We ran r2SCAN on monoclinic CoSi₃P₃ (P2₁, #4) (remark: without LO-TO splitting) and found that its ω_max(Γ) is 517 cm-1.
We ran r2SCAN on rhombohedral Ag₃Bi₃TiS₈ (R-3m, #166) (remark: has imaginary modes; without LO-TO splitting) and found that its ω_max(Γ) is 282 cm-1.
We ran MACE-MPA-0 (machine-learned potential) on monoclinic Sc₈VCu₂ (C2/m, #12) (remark: without LO-TO splitting) and found that its ω_max(Γ) is 223 cm-1.
When Mg2ThS4 (Cmmm) is calculated with SevenNet-l3i5 (machine-learned potential) (remark: without LO-TO splitting), the ω_max(Γ) is 296 cm-1.
When tetragonal Cd₂AgGaTe₄ (I-42m, #121) is calculated with PET-OMAD-S (machine-learned potential) (remark: without LO-TO splitting), the ω_max(Γ) is 195 cm-1.
We ran PBEsol on tetragonal In₃PBi₂ (P4/mmm, #123) (remark: without LO-TO splitting) and found that its ω_max(Γ) is 123 cm-1.
We ran PBEsol on monoclinic RbC₂O₂ (C2/m, #12) (at the lattice parameters of CsC₂O₂) (remark: without LO-TO splitting) and found that its ω_max(Γ) is 1764 cm-1.
We ran MACE-MPA-0 (machine-learned potential) on monoclinic CsAgLi₂Sn₂S₄ (Cm, #8) (at the lattice parameters of CsKLi₂Sn₂S₄) (remark: without LO-TO splitting) and found that its ω_max(Γ) is 460 cm-1.
When monoclinic K₂SrMg₂S₄ (C2/m, #12) is calculated with PBEsol (remark: without LO-TO splitting), the ω_max(Γ) is 398 cm-1.
When cubic Ba₂SrIrO₆ (Fm-3m, #225) is calculated with PBEsol+U (remark: without LO-TO splitting), the ω_max(Γ) is 740 cm-1.
When kesterite Cu₂ZnGeTe₄ (under uniaxial strain of +2% in the [100] direction) is calculated with PBEsol (remark: without LO-TO splitting), the ω_max(Γ) is 210 cm-1.
When hexagonal Zr₃Ti₃Ge₂Si (P-62m, #189) is calculated with PBEsol (remark: without LO-TO splitting), the ω_max(Γ) is 437 cm-1.